DFT results

Formula; Space group; System; Theory; Remark; Activation energy for oxygen migration by the vacancy mechanism along the most favourable path, calculated with HSE06 [eV]
BaTa2O6; Pbam; ion: O, by: vacancy, directions: 1; a search for hops corrected in HSE06 (with a learned potential, which alone relaxed some or all structures); here with no correction for the supercell's size; 0.79